classical Monte Carlo in a field (on HSE06's couplings and r2SCAN+U's moments) gives double perovskite NiMnSc2O6 a peak isothermal entropy change per unit volume in a 5 T field of 119.8 mJ/(cm³ K) and a ΔS_max magnitude (0–5 T) of 23.8 J/(kg K).